| crystal | space group | system | method | remark | result |
|---|---|---|---|---|---|
| Au<sub>2</sub>HgSiSTe<sub>3</sub> | Cm, No. 8 | - | SevenNet-0 (machine-learned potential) | - | Voigt–Reuss–Hill shear modulus 3.65 GPa; Young's modulus (Voigt–Reuss–Hill average) 10.36 GPa; ν<sub>VRH</sub> 0.419; polycrystalline longitudinal elastic wave velocity v<sub>l</sub> 1.880 km/s; transverse elastic wave velocity in the polycrystal 0.703 km/s; Debye temperature from elastic constants 77.19 K |
| NaNpSe<sub>2</sub> | R-3m, No. 166 | - | r2SCAN+rVV10 | - | μ_Np 3.75 μB; μ_Se -0.04 μB |
| YH<sub>2</sub>S<sub>2</sub>Cl | P2<sub>1</sub>/m, No. 11 | - | LDA | - | electron effective mass m* 0.82 m_e |
| NaBa<sub>3</sub>FeO<sub>6</sub> | R-3c, No. 167 | - | r2SCAN+U shifted to the HSE06 gap | - | refractive index at 589 nm (E ⊥ c) 2.47; refractive index n in the crystallographic c direction at λ = 589 nm 2.48 |
| SrMg<sub>5</sub>Bi<sub>4</sub> | P-3m1, No. 164 | electron carriers | r2SCAN + spin-orbit coupling | The undoped crystal's own electrons and holes change the coefficient by 10 μV/K or more up to 10¹⁹ per cm³ at 300 K, up to 10²⁰ at 600 K and up to 10²⁰ at 900 K, and the second set's often at heavier doping and lower temperature too. Those values hang on the gap, and on giving electrons and holes the same relaxation time. r2SCAN usually makes a gap too narrow. HSE06 gives these bands no gap | Seebeck coefficient (1e+18 cm⁻³ doping, 900 K) -84 μV K⁻¹; Seebeck coefficient (1e+19 cm⁻³ doping, 900 K) -100 μV K⁻¹; Seebeck coefficient (1e+20 cm⁻³ doping, 900 K) -170 μV K⁻¹; Seebeck coefficient (1e+21 cm⁻³ doping, 900 K) -61 μV K⁻¹ |
| CsTlTaCl<sub>6</sub> | P3m1, No. 156 | - | r²SCAN | - | formation enthalpy -1.6 eV atom⁻¹ |
| Ni2NbSi | Pm | - | r²SCAN | - | volumetric mass density 7.86 g/cc; formation energy with respect to competing phases 78 meV/atom; cohesion energy 5.66 eV atom⁻¹; DOS at E<sub>F</sub> 0.64 per eV per atom |
| Ir<sub>2</sub>Si | Fm-3m, No. 225 | - | PET-OMAD-S (machine-learned potential) | - | Voigt–Reuss–Hill shear modulus 72.75 GPa; Young's modulus (Voigt–Reuss–Hill average) 200.1 GPa; C<sub>11</sub> 458.2 GPa; C<sub>12</sub> 172.6 GPa; C<sub>44</sub> 44.66 GPa; ν<sub>VRH</sub> 0.376 |
| BaZrPt | P4/nmm | - | r²SCAN | - | Im ε<sub>inter</sub> at ħω = 3 eV 11; Im ε<sub>inter</sub> at ħω = 5 eV 7.6 |
| Li<sub>5</sub>PSe<sub>4</sub>F<sub>2</sub> | Amm2, No. 38 | - | r²SCAN | - | m<sub>e</sub>* along a 0.32 m_e; electron effective mass m<sub>e</sub>* along the b direction 0.64 m_e; electron mass parallel to the c-axis 2.5 m_e |
| LuNbO<sub>4</sub> | P2/c, No. 13 | H interstitial, in the growth that favours it most | r2SCAN with HSE06 band edges | - | defect formation energy ΔH<sub>D</sub>,q (q = +1, E<sub>F</sub> = E<sub>V</sub>) -1.79 eV; defect formation energy ΔH<sub>D</sub>,q (q = 0, E<sub>F</sub> = E<sub>V</sub>) 2.25 eV; defect formation energy ΔH<sub>D</sub>,q (q = -1, E<sub>F</sub> = E<sub>V</sub>) 6.01 eV |
| β-Si<sub>3</sub>N<sub>4</sub> | - | complex of Hf replacing Si and P replacing Si | PBE0 | - | transition level (1+/1−) above E<sub>v</sub> 4.08 eV; transition level (1−/3−) above E<sub>v</sub> 5.06 eV |
| Co2CuAl | I4/mmm | - | LAK | - | magnetic moment per atom 0.8 μB/atom |
| Ba<sub>2</sub>YCu<sub>2</sub>InO<sub>7</sub> | P4/mmm, No. 123 | - | r²SCAN | - | magnetic moment per atom 0.0 μB/atom |
| C<sub>14</sub>H<sub>14</sub>ClN<sub>3</sub>O | P-1, No. 2 | - | r2SCAN+rVV10 | - | formation enthalpy -0.2 eV atom⁻¹ |
| LaRuIrP<sub>2</sub> | P4/nmm, No. 129 | - | r²SCAN | - | La 5d projected DOS at the Fermi level (states/eV per La atom) 0.37; La 4f projected DOS at the Fermi level (states/eV per La atom) 0.049; Ru 4d projected DOS at the Fermi level (states/eV per Ru atom) 0.37; Ir 5d projected DOS at the Fermi level (states/eV per Ir atom) 0.19; P 3p projected DOS at the Fermi level (states/eV per P atom) 0.16 |
| CdSnF<sub>6</sub> | R-3, No. 148 | F self-interstitial, in the growth that favours it most | r2SCAN with HSE06 band edges | - | defect formation energy at mid-gap 1.34 eV |
| RuAsTe | P2<sub>1</sub>/c, No. 14 | - | r²SCAN | - | phonon contribution to the Helmholtz free energy (T = 50 K) 34 meV/atom; phonon contribution to the Helmholtz free energy (T = 100 K) 31 meV/atom; phonon contribution to the Helmholtz free energy (T = 200 K) 15 meV/atom; phonon contribution to the Helmholtz free energy (T = 298 K) -11 meV/atom; phonon contribution to the Helmholtz free energy (T = 600 K) -135 meV/atom; phonon contribution to the Helmholtz free energy (T = 1000 K) -358 meV/atom |
| CaPt3B | P-6m2 | - | r²SCAN | - | formation enthalpy -0.8 eV atom⁻¹ |
| Cu<sub>3</sub>VTe<sub>4</sub> | P-43m, No. 215 | - | strained cells' stresses (r2SCAN) | - | longitudinal elastic stiffness given to AMSET 61 GPa |
| Pnma LaLuO3(001) on Pm-3m RuAl(110) | - | - | r2SCAN+rVV10 | an idealized interface; this method failed its lab check | inverse interface capacitance (electronic response only) -0.5 m²/F; ΔEOT in the optical (ion-clamped) limit -0.2 Å |
| LaNiRuP<sub>2</sub> | I-4m2, No. 119 | - | r²SCAN | - | formation enthalpy -1.1 eV atom⁻¹ |
| alpha-AgF<sub>2</sub>(010) slab | Pbca, No. 61 | F-terminated, with Ag beneath, from the bulk band edges | r²SCAN | - | surface EA 7.1 eV |
| MgY<sub>3</sub>Al<sub>2</sub> | P4/mmm, No. 123 | - | r²SCAN | - | mean atomic volume 25 Å³ per atom |
| RbNpSbO6 | Imma | - | r²SCAN | - | shortest Sb–O bond length 1.96 Å; shortest Np–O bond length 2.03 Å; shortest Rb–O bond length 3.04 Å |
| LiMg<sub>2</sub>Ga | Fm-3m, No. 225 | dilute Cr impurity | r²SCAN | it replaces Mg | heat of solution ΔH<sub>sol</sub> at the solubility limit 0.33 eV; solute-induced volume change -8.3 Å³ per solute atom; impurity moment μ<sub>imp</sub> 3.8 μB |
| MnRhAs | P2<sub>1</sub>/c, No. 14 | - | r²SCAN | - | cohesion energy 4.22 eV atom⁻¹; volumetric mass density 8.20 g/cc |
| Mg3Se2S | Immm | electrons | r2SCAN + spin-orbit coupling | - | Seebeck coefficient (1e+18 cm⁻³ doping, 600 K) -536 μV K⁻¹; Seebeck coefficient (1e+19 cm⁻³ doping, 600 K) -339 μV K⁻¹; Seebeck coefficient (1e+20 cm⁻³ doping, 600 K) -157 μV K⁻¹; Seebeck coefficient (1e+21 cm⁻³ doping, 600 K) -44 μV K⁻¹ |
| Ti2Mo2Ni | I4/mmm | - | r²SCAN | - | ratio of absorption cross-section to particle volume for a small sphere suspended in water at wavelengths of 400 to 700 nm 9.6 μm²/μm³; ratio of absorption cross-section to particle volume for a small sphere suspended in water at wavelengths of 700 to 1350 nm 3.7 μm²/μm³ |
| MgCrPd<sub>6</sub>(112) slab | P4/mmm, No. 123 | MgCrPd<sub>6</sub>-terminated, with MgCrPd<sub>6</sub> beneath | r²SCAN | - | vertical relaxation of surface palladium (negative towards the centre of the slab) -0.02 Å; vertical relaxation of surface chromium (negative towards the centre of the slab) -0.06 Å; vertical relaxation of surface magnesium (negative towards the centre of the slab) 0.01 Å |
| PuB2O6 | C2 | - | r2SCAN+rVV10 | - | absolute local spin moment on Pu including SOC 1.55 μB; net spin magnetic moment including spin–orbit interaction 1.90 μB per formula unit |
| Sc<sub>2</sub>AuZn | Fm-3m, No. 225 | - | r²SCAN | - | average Bader charge of Sc 1.58 e; average Bader charge of Au -2.16 e; average Bader charge of Zn -0.99 e |